Calculated properties

r2SCAN+rVV10 gives anti-K2NiF4-type Ba4Bi2O a cell volume (Z = 2) of 516.0 Å³. r2SCAN meta-GGA gives orthorhombic InAl3P2Sb2 [Cmm2] a cell volume (16 atoms) of 414.7 Å³ and a volume per atom of 25.92 Å³. r2SCAN+D3(BJ) gives trigonal Ca6SO2Br6 [P-31m] a conventional cell volume (15 atoms) of 370.3 Å³. GGA-PBEsol gives orthorhombic lutetium ruthenium cobalt carbide Lu2RuCoC2 [Pmmm] a cell volume V of 85.69 Å³, a number of atoms in the cell of 6 and a volume per atom of 14.28 Å³. optB86b-vdW gives trigonal potassium hexachloroplumbate [P-3m1] a unit cell volume (9 atoms) of 251.1 Å³. PET-OMat-S (machine-learned potential) gives Ta2CoZn [P4/mmm] a conventional cell volume (4 atoms) of 60.72 Å³ and a volume per atom of 15.18 Å³. SCAN gives orthorhombic iridium(IV) sulfide [Pnma] a volume of the conventional unit cell of 399.1 Å³, a number of formula units Z of 8 and a volume per atom of 16.63 Å³. DFT-LDA gives Mg2Cu2PAs [P-6m2] a unit-cell volume of 93.28 Å³ and a number of formula units Z of 1. vdW-DF-C09 predicts that 1T-tin(IV) selenide [P-3m1] has a cell volume of 76.32 Å³, a number of formula units Z of 1 and a volume per atom of 25.44 Å³. GGA-PBE gives rhombohedral CuAlSSe [R3m] a cell volume (hexagonal axes) of 251.5 Å³, a number of atoms in the cell of 12 and a volume per atom of 20.96 Å³. PET-OMat-S (machine-learned potential) gives rhombohedral indium telluride In7Te10 [R32] a cell volume (hexagonal axes) of 3993 Å³ and a number of formula units Z of 6. GFN1-xTB (tight binding) predicts that rhombohedral molybdenum tungsten sulfide MoW3S8 [R3m] has a conventional cell volume (hexagonal axes) of 613.0 Å³ and a number of formula units Z of 3.